Calculated properties

r2SCAN predicts that the La-Zn-Sn compound LaZn2Sn2 (space group I4/mmm) has a density of states at the Fermi energy including spin-orbit interaction of 0.24 per eV per atom.
r²SCAN and r²SCAN+rVV10 gives the zinc telluride ZnTe (space group P6422) (remark: signs depend on the cell's orientation) an ionic Pockels coefficient r41 of 0.38 pm/V.
r2SCAN gives the La-Au-Sn compound La8AuSn2 (space group C2/m) a N(E_F) of 1.01 per eV per atom.
r²SCAN with HSE06 band edges predicts that calcium on the germanium site (Ca_Ge) in Ca2Ge3O8 (space group C2/m) (4h site at (0, 0.26, 0.5), under the most favorable growth conditions for the defect) (remark: further charges may be stable) has a charge-state -1 formation energy (E_F at the VB maximum) of 5.93 eV and a charge-state -2 formation energy (E_F at the VB maximum) of 7.93 eV.